First-principles data

YMoN3 (#15) by DFT-r2SCAN → mean electron mass 1.60 electron masses
SrV3O7 (Pnma), at 600 K by r2SCAN+U → lattice thermal conductivity 1.9 W/(m K), isotopically pure lattice thermal conductivity 1.9 W/(m K), lattice thermal conductivity in 100 nm grains 1.8 W/(m K), lattice thermal diffusivity 0.69 mm²/s, isochoric heat capacity 2.74 MJ/(m³ K), heat capacity weighted anharmonic linewidth percent of frequency 4.4
V5S8 (C2/m) by r2SCAN shifted to the HSE06 gap → calculated onset above band gap 0.07 eV, onset of direct absorption at 10 per μm 1.23 eV, direct absorption at 589 nm 42 per μm, efficiency of an ideal solar cell 0.5 μm thick by direct absorption 30.5 %
Rb2BiMoO4(PO4) (#73), at 300 K by DFT-r2SCAN → lattice thermal conductivity (b) 0.78 W/(m K), lattice thermal conductivity (c) 0.58 W/(m K)
CoAuSe4 (P2/m) by DFT-r2SCAN → shear modulus 37.6 GPa, Young's modulus 90.9 GPa, Poisson ratio 0.21, density 7.56 g/cm³, hydrostatic bulk modulus 48.4 GPa, universal anisotropy index 1.0
UCo3 (#166) by DFT-r2SCAN → mean Bader charge (U) 1.07 e, mean Bader charge (Co) -0.36 e
C14H22N2NiO4S4 (#2) by r2SCAN + SOC → valence split off energy 0.17 eV, valence spin splitting 0.00 meV, valence spin splitting coefficient α 0.00 eV Å, conduction spin splitting 0.00 meV, conduction spin splitting coefficient α 0.00 eV Å
Ag2Al2GeS6 (#12) by DFT-HSE06 → calculated band gap 2.12 eV
BaZr(PO4)2 (P-3m1) by DFT-r2SCAN → bulk modulus 71 GPa
CaCoSi2 (#11) by DFT-r2SCAN → permittivity at 633 nm (ε1) 3.4, permittivity at 633 nm (ε2) 16
Ba3SiAs4 (#62) by r2SCAN+rVV10 → energy above hull 9 meV/atom, cohesive energy 4.06 eV/atom, density 5.19 g/cm³
BiAsSe (Pnma) by r2SCAN+rVV10 → rms displacement along one axis at 0 K (Bi) 0.037 Å, rms displacement along one axis at 0 K (As) 0.045 Å, rms displacement along one axis at 0 K (Se) 0.045 Å
CaCu4Al8 (#139) by DFT-r2SCAN → shear modulus 74.2 GPa, Young's modulus 180 GPa, Poisson ratio 0.21, density 4.32 g/cm³, hydrostatic bulk modulus 105 GPa, universal anisotropy index 0.01
Ta(100)/Pb3O4(100) by r2SCAN+rVV10 (remark: this method failed a lab check: work of separation) → work of separation 3.74 J/m²
1T-titanium(IV) telluride, +4.5% shear strain between [1-100] and [11-20] by rVV10 (remark: without LO-TO splitting) → top optical phonon 251 cm⁻¹
PaCoP (#164) by DFT-r2SCAN → interband ε2 (3 eV) 14, interband ε2 (5 eV) 9.3
BaPtCuBi2 (#11) by r2SCAN+rVV10 → elastic constant (C44) 25.0 GPa, elastic constant (C55) 29.5 GPa, elastic constant (C25) -8.8 GPa, elastic constant (C35) 0.9 GPa
Y2Co3 (Cmce) by DFT-r2SCAN → energy of formation -0.11 eV per atom
Cs2PaU2S6 (#12) by r2SCAN+rVV10 shifted to the HSE06 gap → calculated onset above band gap 0.02 eV, onset of direct absorption at 10 per μm 0.99 eV, direct absorption at 589 nm 12 per μm, efficiency of an ideal solar cell 0.5 μm thick by direct absorption 26.9 %
La5NiAu2 (#55) by r2SCAN+rVV10 → energy of formation -0.50 eV per atom
Ba3InAs3 (#62) by r2SCAN+rVV10 → calculated band gap 0.76 eV
Mn2TiGe (Fm-3m), double counting: fixed, bands: r2scan, kelvin: 600 by r2SCAN+DMFT at 600 K with a fixed double counting → magnetic ions' share of the states at the poorer edge of the gap by DMFT, taken as 0 if there is no gap or a wide band sets it 0.00 %
Dy3P2Se (#164) by DFT-r2SCAN → product of λ and the phonons' mean square energy in r2SCAN 89 meV², logarithmic mean energy of the phonons that couple 17.5 meV
LaIrO3 (Pnma) by DFT-r2SCAN → rms displacement at 298 K (O, a) 0.086 Å, rms displacement at 298 K (O, b) 0.085 Å, rms displacement at 298 K (O, c) 0.083 Å